## ordered Mg₀.₅Zn₀.₅O in P3m1, trigonal, Al incorporated on the Mg sublattice (Al(Mg)), at the allowed chemical potentials that minimize its formation energy
r²SCAN with HSE06 band edges results
formation energy with Fermi level in mid gap: -0.93 eV

## Ca₂ScSbO₆ in P2₁/c, monoclinic, La incorporated on the Ca sublattice (La(Ca)), at the allowed chemical potentials that minimize its formation energy
r²SCAN with HSE06 band edges results
formation energy with Fermi level in mid gap: -0.28 eV

## BaLaAgSe₂S in Cmcm, orthorhombic, Se on the S site (Se(S)), at the allowed chemical potentials that minimize its formation energy
r²SCAN+rVV10 with HSE06 band edges results
formation energy with Fermi level in mid gap: -0.02 eV

## MgCd₂Se₂S in Cmc2₁, orthorhombic, S on the Se site (S(Se)), at the allowed chemical potentials that minimize its formation energy
r²SCAN+rVV10 with HSE06 band edges results
formation energy with Fermi level in mid gap: 0.00 eV

## RbZn₂(HPO₄)(PO₄) in P-1, triclinic, Cl incorporated on the O sublattice (Cl(O)), 2i site at (0.46, 0.73, 0.98), under the growth conditions most favorable for the defect
r²SCAN with HSE06 band edges results
formation energy with Fermi level in mid gap: 2.00 eV

## vysotskite (palladium monosulfide), F incorporated on the S sublattice (F(S)), at the allowed chemical potentials that minimize its formation energy
r²SCAN with HSE06 band edges results
remark: further charges may be stable
formation energy with Fermi level in mid gap: -0.31 eV

## GaPSeS₃ in P1, triclinic, N incorporated on the Se sublattice (N(Se)), at the allowed chemical potentials that minimize its formation energy
r²SCAN with HSE06 band edges results
remark: further charges may be stable
formation energy with Fermi level in mid gap: 1.84 eV

## low-temperature monoclinic BaBiO3 in P21/c, Bi vacancy, site 2d at 0.5 0 0.5, in the growth that favours it most
r²SCAN with HSE06 band edges results
remark: further charges may be stable
formation energy with Fermi level in mid gap: 1.42 eV

## barium fluosilicate in R-3m, rhombohedral, B incorporated on the Si sublattice (B(Si)), at the allowed chemical potentials that minimize its formation energy
r²SCAN with HSE06 band edges results
formation energy with Fermi level in mid gap: 0.09 eV

## Ag₂Al₂Te₃Se in C2, monoclinic, Se on the Al site (Se(Al)), at the allowed chemical potentials that minimize its formation energy
r²SCAN+rVV10 with HSE06 band edges results
formation energy with Fermi level in mid gap: 2.23 eV

## Sb8Se3S9 in P-1, Tb on Sb's site, site 2i at 0.14 0.82 0.53, in the growth that favours it most
r²SCAN+rVV10 with HSE06 band edges results
remark: further charges may be stable
formation energy with Fermi level in mid gap: 0.23 eV

## Cu₂Ga₂Te₃S in C2, monoclinic, F incorporated on the S sublattice (F(S)), at the allowed chemical potentials that minimize its formation energy
r²SCAN+rVV10 with HSE06 band edges results
formation energy with Fermi level in mid gap: 1.88 eV

## 4H-carborundum in P6₃mc, hexagonal, Al incorporated on the C sublattice (Al(C)), Wyckoff position 2b at (1/3, 2/3, 0.44), growth conditions that minimize the defect formation energy
r²SCAN with HSE06 band edges results
formation energy with Fermi level in mid gap: 7.40 eV

## ordered W₀.₅Mo₀.₅S₂ in P-6m2, hexagonal, S vacancy (V(S)), at (0, 0, 0.38), Wyckoff 2g, synthesis conditions most conducive to this defect
r²SCAN+rVV10 with HSE06 band edges results
formation energy with Fermi level in mid gap: 1.78 eV

## CsAgO in I4/mmm, tetragonal, Cl incorporated on the O sublattice (Cl(O)), at the allowed chemical potentials that minimize its formation energy
r²SCAN+rVV10 with HSE06 band edges results
formation energy with Fermi level in mid gap: 2.55 eV

## chalcopyrite GaSb₀.₅As₀.₅, Tb incorporated on the Ga sublattice (Tb(Ga)), at the allowed chemical potentials that minimize its formation energy
r²SCAN+rVV10 with HSE06 band edges results
formation energy with Fermi level in mid gap: 2.38 eV